Calculated properties

r²SCAN+rVV10 predicts that FrMg4Bi2Sb in P4/mmm has a hole mass (in the ab plane) of 0.78 m_e and a hole mass (along c) of 1.6 m_e.
rVV10 predicts that Ti2Hg in I4/mmm has an energy of formation of 0.0 eV/atom.
r²SCAN+rVV10 with HSE06 band edges predicts that Ag2ZnSnS4(110) on top of TaON(111) has a valence offset (film less substrate) of 1.01 eV and a conduction offset (film less substrate) of -0.740 eV.
DFT-r2SCAN gives silver zinc phosphate in I-4 an energy of formation of -1.8 eV/atom.
DFT-r2SCAN gives AgAuSe4 in P2/c an elastic constant (C11) of 69.6 GPa, an elastic constant (C12) of 28.2 GPa, an elastic constant (C13) of 30.2 GPa, an elastic constant (C22) of 38.8 GPa, an elastic constant (C23) of 24.7 GPa and an elastic constant (C33) of 83.3 GPa.
In experiments on TiO2 (anatase, I41/amd), the electron mass is 1 m_e (smallest effective mass, slightly oxygen-deficient). DFT-r2SCAN gives titania in P3121 a mean electron mass of 1.70 m_e.
LDA+U gives CdVF6 in Fm-3m (ferromagnetic (001) planes stacked antiferromagnetically) a net moment of 0.0 μB/atom.
DFT-r2SCAN predicts that KBi(SO4)Cl2 in P212121 has an elastic constant (C11) of 76.4 GPa, an elastic constant (C12) of 14.3 GPa, an elastic constant (C13) of 11.9 GPa, an elastic constant (C22) of 28.3 GPa, an elastic constant (C23) of 14.9 GPa and an elastic constant (C33) of 36.1 GPa.
r²SCAN+rVV10 gives HIO3 in P212121 a gap slope with pressure of -66.2 meV/GPa, a calculated gap slope with log volume of 1.88 eV, a calculated least direct gap slope with log volume of 1.53 eV and a hydrostatic bulk modulus of 28.4 GPa.
DFT-HSE06 predicts that a tantalum-on-zinc antisite defect in tri-alpha-PbO2-type zinc tantalate has a transition level above valence band (+3/+1) of 4.13 eV and a transition level below conduction band (+3/+1) of 0.52 eV.
DFT-HSE06 predicts that iron substituting for zinc in Zn8Se7S in F-43m (atomic position 16e: 0.62, 0.62, 0.62) has a zero phonon line (electron capture at charge +1) of 2.23 eV, a relaxation energy (electron capture at charge +1) of 0.28 eV, a mean phonon energy (electron capture at charge +1) of 28 meV and an emission peak if radiative (electron capture at charge +1) of 1.95 eV.
r²SCAN+U predicts that Hg2Mo2O7 in P2/c has a shear modulus of 27 GPa and a Young's modulus of 69 GPa.
DFT-r2SCAN predicts that CaBi2O4 in Fdd2 has a calculated least direct gap with spin-orbit coupling of 1.39 eV.
DFT-HSE06 gives BaCaLuHO3 in Pnma a calculated least direct gap of 4.75 eV and a calculated band gap with spin-orbit coupling of 4.72 eV.
DFT-r2SCAN gives Sr5Ag2O8 in I4/mmm a field gradient Vzz (Ag) of 3.23 ×10²¹ V/m², a field gradient's asymmetry (Ag) of 0.00, a field gradient Vzz (O) of 13.5 ×10²¹ V/m², a field gradient's asymmetry (O) of 0.12, a quadrupole coupling size (O) of 8.36 MHz and a highest NQR line (O) of 2.50 MHz.
DFT-r2SCAN gives Li3Rh3GeO8 in R-3m a mean electron mass of 1.10 m_e.
HSE06 + spin-orbit coupling gives holes in BaCu2SnSeS3 in P1 a Seebeck coefficient at 600 K (doping 1e+18 per cm³) of 654 μV/K, a Seebeck coefficient at 600 K (doping 1e+19 per cm³) of 457 μV/K, a Seebeck coefficient at 600 K (doping 1e+20 per cm³) of 271 μV/K and a Seebeck coefficient at 600 K (doping 1e+21 per cm³) of 129 μV/K.
DFT-r2SCAN gives CaAu4Sb in F-43m a permittivity at 633 nm (ε1) of 4.2 and a permittivity at 633 nm (ε2) of 21.
MACE-MPA-0 (machine-learned potential) predicts that LiBaCoH6 in F-43m has a lowest optical phonon at the zone centre (negative if imaginary) of 111.8 cm⁻¹.
r²SCAN+rVV10 gives Zn3AsI3 in Pm an energy of formation of -0.5 eV/atom.
DFT-r2SCAN predicts that NiPt2 in Cmcm has a reflectance (450 nm) of 66 %, a reflectance (550 nm) of 72 %, a reflectance (633 nm) of 74 % and a reflectance (650 nm) of 74 %.
r²SCAN+rVV10 gives Si4Te3Se in P2/c a volume of 24 Å³/atom.
DFT-r2SCAN gives Sr2LaF8 in Immm an electrons per atom (filled shells, La 5d) of 0.9, a band centre from the valence band top (filled shells, La 5d) of -2.15 eV, an electrons per atom (filled shells, La 4f) of 0.2, a band centre from the valence band top (filled shells, La 4f) of -1.28 eV, an electrons per atom (filled shells, F 2p) of 5.6 and a band centre from the valence band top (filled shells, F 2p) of -1.47 eV.
r²SCAN and r²SCAN+rVV10 predicts that ytterbium(II) bromide in Pbca has a static permittivity of 8.
DFT-r2SCAN gives La4YGa5 in P4/mmm a resistivity times mean free path along worst axis of 43.5 ×10⁻¹⁶ Ω m².
r²SCAN+rVV10 shifted to the HSE06 gap gives C14H12S6 in C2/c a refractive index at 589 nm (along b) of 1.67, a refractive index at 589 nm (at 49° from c) of 2.03 and a refractive index at 589 nm (at 19° from a) of 2.45.
r²SCAN+rVV10 gives Ba2SnAsP in P21/m an elastic constant (C11) of 67.5 GPa, an elastic constant (C12) of 21.3 GPa, an elastic constant (C13) of 24.4 GPa, an elastic constant (C22) of 63.4 GPa, an elastic constant (C23) of 22.8 GPa and an elastic constant (C33) of 63.0 GPa.
r²SCAN+D3(BJ) gives Mg2PN3 in Cmc21 (+0.5% [001] uniaxial strain) (remark: without LO-TO splitting) a top optical phonon of 1014 cm-1.
DFT-HSE06 predicts that BaTi2O5 in C2 has a calculated least direct gap of 4.21 eV.
HSE06 + spin-orbit coupling predicts that holes in Ga3AsS3 in Cm has a Seebeck coefficient at 900 K (doping 1e+18 per cm³) of 665 μV/K, a Seebeck coefficient at 900 K (doping 1e+19 per cm³) of 467 μV/K, a Seebeck coefficient at 900 K (doping 1e+20 per cm³) of 270 μV/K and a Seebeck coefficient at 900 K (doping 1e+21 per cm³) of 80 μV/K.
DFT-PBEsol gives Mg2CdZnTe4 in P-4m2 ((110) in-plane biaxial strain of +1%) a lowest optical phonon at the zone centre (negative if imaginary) of 34.27 cm⁻¹, a mean electronic relative permittivity of 7.174 and a long-wavelength refractive index (mean over directions) of 2.678.
DFT-r2SCAN gives SrNi3Ir2 in Cmcm a states at the Fermi level of 0.91 per eV per atom.